Simulation summary

Formula & Space group & Method & Result \\
\hline
Nb4Ni5Sn5 & I-4 & r2SCAN & unit cell volume (28 atoms) 521.1 Å³ \\
Sb4P3I3 & Pm & WC & unit cell volume (Z = 2) 585.8 Å³; volume per atom 29.29 Å³ \\
LaIn$_{6}$Bi intermetallic & Cmmm, No. 65 & r2SCAN & unit cell volume (16 atoms) 447.4 Å³; volume per atom 27.96 Å³ \\
silver oxide AgO$_{2}$ & P4$_{2}$/mnm, No. 136 & PBEsol & unit cell volume (6 atoms) 83.59 Å³; volume per atom 13.93 Å³ \\
TaAs$_{2}$ (tantalum diarsenide) & C2/m, No. 12 & PBEsol & unit cell volume (Z = 4) 212.3 Å³ \\
CuScGaO4 & R3m & SevenNet-l3i5 (machine-learned potential) & unit cell volume (hexagonal axes, 21 atoms) 243.8 Å³ \\
SiO$_{2}$ (silicon dioxide) & C2/c, No. 15 & SevenNet-l3i5 (machine-learned potential) & unit cell volume 379.6 Å³; number of atoms in the cell 24 \\
MgHg$_{3}$Se$_{3}$Te & Amm2, No. 38 & r2SCAN-L & unit cell volume 491.8 Å³; number of atoms in the cell 16 \\
TaWTi intermetallic & Amm2, No. 38 & SevenNet-0 (machine-learned potential) & unit cell volume (Z = 4) 202.7 Å³ \\
hafnium technetium ruthenium antimonide HfTcRuSb & P4/nmm, No. 129 & r2SCAN+rVV10 & unit cell volume 131.1 Å³; number of atoms in the cell 8 \\
barium antimonide BaSb$_{2}$ & P6/mmm, No. 191 & r2SCAN & unit cell volume (3 atoms) 109.9 Å³ \\
MoOBr3Cl & P1 & r2SCAN+rVV10 & unit cell volume 302.9 Å³; number of atoms in the cell 12 \\